KOsF6 in R-3 was studied in DFT (r2SCAN), where its lattice vibrational entropy at 50 K equals 36.0 J/(mol K), its lattice vibrational entropy at 100 K equals 87.2 J/(mol K), its lattice vibrational entropy at 200 K equals 171.2 J/(mol K), its lattice vibrational entropy at 298 K equals 232.8 J/(mol K), its lattice vibrational entropy at 600 K equals 357.6 J/(mol K) and its lattice vibrational entropy at 1000 K equals 456.0 J/(mol K).